Simulation summary

crystal	space group	theory	orientationally averaged refractive index in the long-wavelength limit
SrBaTe2	P4/mmm	DFT-PBEsol	2.505